DFT results

GGA-PBEsol gives NbNi2 (P63/mmc, hexagonal) a volume of the conventional unit cell of 149.8 Å³ and a number of formula units Z of 4. HSE06+D3 gives NbCo3 (P63mc, hexagonal) a unit-cell volume (Z = 6) of 302.4 Å³. GGA-PBEsol predicts that 4H-SiC (P63mc, hexagonal) has a cell volume of 82.67 Å³ and a number of formula units Z of 4. r2SCAN+rVV10 gives Ag2Sn2Te3 (P21/c, monoclinic) a volume of the unit cell (14 atoms) of 405.3 Å³. r2SCAN+D4 gives B4P2AsSb (R3m) a volume of the unit cell (hexagonal axes) of 326.2 Å³ and a number of atoms in the cell of 24. LDA gives Na2GeBrCl3 (Amm2) a cell volume of 327.9 Å³, a number of formula units Z of 2 and a volume per atom of 23.42 Å³. r²SCAN gives CsLi2Bi (Pmmn, orthorhombic) a unit cell volume (8 atoms) of 270.2 Å³ and a volume per atom of 33.78 Å³. r²SCAN predicts that CaCdF4 (R-3m, rhombohedral) has a unit cell volume (hexagonal axes, Z = 6) of 475.9 Å³ and a volume per atom of 13.22 Å³. r²SCAN predicts that Cd2GaAl2 (P2/m, monoclinic) has a conventional cell volume (5 atoms) of 98.30 Å³. PET-MAD-S 1.6 (machine-learned potential) gives Be2Zn3S5 (R3m, rhombohedral) a unit-cell volume (hexagonal axes, Z = 3) of 525.6 Å³ and a volume per atom of 17.52 Å³. HSE predicts that Cd2HgSSe2 (Cmc21) has a unit cell volume (Z = 4) of 672.3 Å³. rigid-ion Morse (force field) predicts that Sr2ZrTiO6 (Pmm2, orthorhombic) (remark: doubtful) has a unit cell volume of 133.2 Å³ and a number of formula units Z of 1. HSE06+D3 predicts that SiSe2 (P42/nmc, tetragonal) has a volume of the conventional unit cell of 139.7 Å³ and a number of atoms in the cell of 6. PET-OMAD-S (machine-learned potential) predicts that Pb2Nb2O7 (Fd-3m, cubic) has a conventional cell volume of 1224 Å³, a number of atoms in the cell of 88 and a volume per atom of 13.91 Å³. GGA-PBEsol gives Sn4N5 (C2/m, monoclinic) a unit cell volume (Z = 2) of 246.0 Å³. r²SCAN gives Ca3Au2Cd3 (P-62m, hexagonal) a volume of the conventional unit cell (8 atoms) of 201.3 Å³.